Computed values

r²SCAN run on Ag₂CdSiS₄ in I4̄2m finished: temperature derivative of the conduction band minimum energy at 300 K without thermal expansion = -0.09 meV/K, zero-point shift ΔE_CBM excluding lattice expansion = -38 meV, conduction band edge shift at 300 K (fixed lattice) = -50 meV
HSE06 run on Rb₂AsH in Cmcm, Cs_Rb defect, 1 in every 16 substituted finished: computed widest band gap in the vicinity of the Fermi level = 1.600 eV, computed E_LUMO − E_HOMO = 1.600 eV
r2SCAN with HSE06 band edges run on SrLaGaO4 in I4mm, Fe on Ga's site (remark: further charges may be stable) finished: unpaired electron count at charge +2 = 3, unpaired electron count at charge 0 = 5, unpaired electron count at charge -1 = 4
r²SCAN run on Y12Ni5Bi in Immm finished: per-atom electron population of the occupied Y(4d) states = 2.1, occupied Y 4d band centre relative to EF = -1.54 eV, per-atom electron population of the occupied Ni(3d) states = 8.9, occupied Ni 3d band centre relative to EF = -2.05 eV, per-atom electron population of the occupied Bi(6s) states = 1.6, occupied Bi 6s band centre relative to EF = -11.39 eV
r2SCAN+rVV10 with HSE06 band edges run on K₃AlP₂ in P1̄, V_Al defect, 2i position, fractional coordinates 0.35, 0.22, 0.57 (remark: further charges may be stable) finished: (+1/−1) CTL above the VBM = 0.71 eV, (+1/−1) CTL below the CBM = 0.70 eV, (−1/−3) CTL above the VBM = 1.36 eV, (−1/−3) CTL below the CBM = 0.04 eV
r²SCAN run on delafossite PtCoO₂, Re_Co defect, 1 in every 7 substituted (remark: doubtful) finished: electronic density of states near the Fermi level (within about 0.4 eV) = 0.339 states/eV per atom, DOS spin polarization near EF = -25.97 %, total magnetization of the cell = 2.243 μ_B
MS2 run on Ba₃Dy₂P₄S₁₆ in Pbcn finished: heat of formation = -1.31 eV atom⁻¹
r2SCAN+rVV10 run on Ag₂HgSiTeSe₃ in Cm finished: electron effective mass along b = 0.095 m_e, electron eff. mass (18° off the (100) normal) = 0.14 m_e, effective electron mass at 18° to the c direction = 0.15 m_e
r2SCAN+rVV10 run on Sr₅Sn₂P₆ in Pbam finished: E_hull = 13 meV/atom, E_coh per atom = 3.96 eV atom⁻¹, volumetric mass density = 4.11 g cm⁻³, formation enthalpy with spin-orbit coupling = -1.037 eV atom⁻¹
HSE06 with spin–orbit coupling run on LaY₂TaO₇ in Cmcm, p-type carriers finished: (S²σ/τ)_max at T = 300 K = 6.5 ×10¹⁰ W/(m K² s), (S²σ/τ)_max at T = 600 K = 17 ×10¹⁰ W/(m K² s), (S²σ/τ)_max at T = 900 K = 23 ×10¹⁰ W/(m K² s)
r²SCAN run on FeB-type EuCu finished: magnitude of the Cu quadrupole coupling constant = 19.2 MHz, highest-frequency Cu NQR line = 11.0 MHz
r2SCAN+rVV10 run on KTlSr₂Br₆ in R3 finished: E_hull = 59 meV/atom, E_coh per atom = 3.60 eV atom⁻¹, volumetric mass density = 3.94 g cm⁻³, formation enthalpy with spin-orbit coupling = -1.978 eV atom⁻¹
r2SCAN+U run on ScVO₃ in R3̄ finished: specific heat capacity at constant volume cV (T = 298 K) = 0.662 J/(g K)
r²SCAN run on Sc₄ZrN₂ in P3̄m1 finished: volume per atom = 16.9 Å3/atom
r²SCAN run on La₃Ag₃Ga₈ in Immm finished: modulus of rigidity = 42.7 GPa, Young's modulus = 108 GPa, Poisson's ratio = 0.27, volumetric mass density = 7.52 g cm⁻³, incompressibility K = 76.7 GPa, universal anisotropy factor AU = 0.44
r2SCAN+rVV10 run on C₁₄H₁₈I₂N₂ in P2₁/c finished: heat of formation = -0.09 eV atom⁻¹
r2SCAN+rVV10 with HSE06 band edges run on tetragonal MoSi₂ (101) on top of monoclinic Al₂O₃ (100) (remark: this method failed a lab check: a barrier's change between two metals on one substrate) finished: n-type Schottky barrier = 3.46 eV, p-type Schottky barrier = 3.18 eV
PET-OMat-S (machine-learned potential) run on In₄GaAsSb₄ in R3m finished: Hill shear modulus = 18.86 GPa, Young's modulus (Voigt–Reuss–Hill average) = 48.71 GPa, elastic constant C11 = 68.43 GPa, elastic constant C12 = 27.23 GPa, elastic constant C13 = 20.73 GPa, elastic constant C33 = 76.13 GPa
r²SCAN run on BaLa₂MnS₅(101) surface in I4/mcm, outermost layer half a plane of S, subsurface S and La, from the bulk band edges finished: surface electron affinity χ = 3.85 eV
r²SCAN run on yavapaiite-type SrGe(PO₄)₂(112̄) surface in C2/m, outermost layer O, subsurface O and 2 O, from the bulk band edges finished: surface ionization potential = 8.22 eV
HSE06 run on GeSi₁₁ in C222, Sn_Ge defect, 1 in every 4 substituted finished: computed widest band gap in the vicinity of the Fermi level = 1.086 eV, computed E_LUMO − E_HOMO = 1.086 eV
r2SCAN+rVV10 run on S in P3₁21 finished: E_hull = 42 meV/atom, E_coh per atom = 3.03 eV atom⁻¹, volumetric mass density = 2.15 g cm⁻³; vs measured: S (Fddd): cohesive energy = 279 kJ/mol (enthalpy of atomization); S (rhombic α, Fddd): density = 2.07 g/cm³ (293 K)
r²SCAN run on NiMoO₄(110) surface in Cmcm, t_film = 9.4 Å finished: surface electron affinity χ = 4.14 eV
rev-vdW-DF2+SOC run on TaCo in Pm3̄m, with the lattice vectors of VCo finished: net spin moment = 0.00 Bohr magnetons per atom
r²SCAN run on Sc(AsF₆)F₂ in P2₁2₁2₁ finished: volume per atom = 14.6 Å3/atom
r2SCAN+rVV10 with HSE06 band edges run on P63/mmc MoSe2(0001) on I4/mcm BaTe2(100) finished: valence band lineup (MoSe₂ measured from BaTe₂) = -0.96 eV, conduction band lineup (MoSe₂ measured from BaTe₂) = -0.63 eV
r²SCAN run on NaIn₂I₃ in Immm finished: hole effective mass mh* harmonically averaged over directions = 0.462 m_e
the study of doping limits (r2SCAN, against HSE06's band edges) run on Ge(TeO₃)₂ in P2₁/c finished: EC − EF at the n-type doping limit = 1.10 eV, p-type doping limit relative to the valence band maximum = 1.84 eV
r2SCAN+rVV10 run on TmOI in P4/nmm finished: in-plane (ab) hole effective mass = 0.46 m_e, c-axis hole mass mh,c = 3.6 m_e
r²SCAN run on Ti₂TaZn₆ in P6/mmm finished: mean Bader effective charge QB of Ti = 1.20 e, mean Bader effective charge QB of Ta = 0.82 e, mean Bader effective charge QB of Zn = -0.54 e
HSE06 run on Sc₂ZnO₄ in R3m, Zn_Sc× defect (4-fold site), 28 atoms per supercell, pure elements as reference (remark: doubtful: it includes the strain energy of another functional's geometry) finished: energy of formation = 7.57 eV
r2SCAN+rVV10 run on 1L-WSSe (Se side down) contacted by Mo (100) finished: unrelaxed separation energy per unit area = 1.521 J/m2, interface distance d = 2.425 Å, contact work function = 3.912 eV, vacuum level with the sheet relative to that without it = 0.840 eV